Calculated properties

When powellite (calcium molybdenum oxide) is calculated with PET-OMAD-S+D3(BJ) (machine-learned potential), the unit cell volume is 297.8 Å³ and the number of formula units Z is 4. When CsFe2F6 [Imma] is calculated with r2SCAN+U, the unit-cell volume is 579.2 Å³ and the number of formula units Z is 4. When MoW4 [I4/m, No. 87] is calculated with DFT (r2SCAN), the unit cell volume is 158.5 Å³ and the number of formula units Z is 2. We ran PET-OMat-S (machine-learned potential) on InRu4Sc5 [P4/mmm, No. 123] and found that its cell volume V is 178.0 Å³ and its number of atoms in the cell is 10. When AlBN2 [P3m1] is calculated with DFT (PBE), the unit-cell volume (Z = 1) is 33.38 Å³. When zirconium monosulfide (ZrS) [P63/mmc, No. 194] is calculated with MS0, the unit-cell volume is 70.73 Å³ and the number of formula units Z is 2. When SnScS2Br [Pnma, No. 62] is calculated with r2SCAN+rVV10, the volume of the conventional unit cell is 491.6 Å³ and the number of atoms in the cell is 20. We ran DFT (r2SCAN) on AlKSi2O6 [C2, No. 5] and found that its volume of the unit cell (Z = 4) is 621.2 Å³. When C8H20Cl2CoN4O4 [P-1, No. 2] is calculated with r2SCAN+rVV10, the conventional cell volume (Z = 1) is 373.6 Å³. We ran BEEF-vdW on ordered ZrSe1.5Te0.5 [P3m1, No. 156] and found that its unit-cell volume is 174.6 Å³, its number of atoms in the cell is 6 and its volume per atom is 29.10 Å³. When caesium aluminate (CsAlO2) [I41/amd, No. 141] is calculated with DFT (r2SCAN), the conventional cell volume (Z = 4) is 268.5 Å³. When Be3Mg2S4Se [Imm2, No. 44] is calculated with PET-MAD-S 1.6 (machine-learned potential), the unit cell volume is 361.0 Å³, the number of atoms in the cell is 20 and the volume per atom is 18.05 Å³. When Zn2Cd3Se3STe [Cm, No. 8] is calculated with DFT (PBEsol), the volume of the conventional unit cell is 518.7 Å³ and the number of formula units Z is 2. We ran PET-OMAD-S (machine-learned potential) on LaSeF [P63/mmc] and found that its conventional cell volume is 127.7 Å³ and its number of atoms in the cell is 6. When Sn2Ni2ScLa [P-3m1, No. 164] is calculated with DFT (PBEsol), the unit cell volume (6 atoms) is 121.8 Å³. We ran CHGNet 0.3.0+D3(BJ) (machine-learned potential) on diamond (carbon) and found that its cell volume V (8 atoms) is 44.85 Å³ and its volume per atom is 5.606 Å³. We ran DFT (PBE) on Sc2SnS2Te2 [I-4m2, No. 119] and found that its unit cell volume is 377.7 Å³, its number of formula units Z is 2 and its volume per atom is 26.98 Å³. We ran DFT (r2SCAN) on OsKCs2O6 [Pmn21, No. 31] and found that its cell volume V (Z = 2) is 374.0 Å³ and its volume per atom is 18.70 Å³. We ran rVV10 on Sn7GeAs8Se8 [P2, No. 3] and found that its volume of the unit cell is 714.6 Å³, its number of formula units Z is 1 and its volume per atom is 29.78 Å³. We ran r2SCAN+rVV10 on Pb3TlSe3F [P3m1, No. 156] and found that its cell volume V is 215.5 Å³ and its number of atoms in the cell is 8. When TiRu2HfO8 [Cmm2, No. 35] is calculated with DFT (r2SCAN), the conventional cell volume (24 atoms) is 262.9 Å³ and the volume per atom is 10.95 Å³. When SiH3Cl [Pmn21] is calculated with DFT (LDA), the volume of the unit cell (10 atoms) is 126.5 Å³. When HgBa2S5 [Pnma, No. 62] is calculated with PBE+D3, the unit-cell volume is 865.6 Å³ and the number of atoms in the cell is 32. When SnPuK2Te4 [P2/m, No. 10] is calculated with r2SCAN+rVV10, the unit-cell volume (Z = 1) is 286.7 Å³. When elemental tin (Sn) [C2/m, No. 12] is calculated with DFT (r2SCAN), the unit cell volume is 1384 Å³ and the number of atoms in the cell is 40. When Sc2YLaO6 [P4/mmm, No. 123] is calculated with DFT (PBEsol), the unit-cell volume (10 atoms) is 128.1 Å³ and the volume per atom is 12.81 Å³. When Al3InSb2As2 [Amm2, No. 38] is calculated with HISS, the unit-cell volume is 431.2 Å³ and the number of formula units Z is 2. We ran DFT (PBEsol) on CsH2I [Pmmn, No. 59] and found that its volume of the unit cell (8 atoms) is 237.7 Å³. When Al4Ga3InN8 [R3m, No. 160] is calculated with DFT (r2SCAN), the cell volume V (hexagonal axes, 48 atoms) is 547.2 Å³. We ran rev-vdW-DF2 on enargite-type copper(I) tetrathiophosphate and found that its cell volume (16 atoms) is 277.6 Å³ and its volume per atom is 17.35 Å³. When Ga2Cd3ZnN2O4 [P1, No. 1] is calculated with DFT (PBEsol), the cell volume (12 atoms) is 163.7 Å³. When K2Zn3Sn2Sb6 [I-4] is calculated with DFT (r2SCAN), the unit cell volume is 1586 Å³ and the number of atoms in the cell is 52.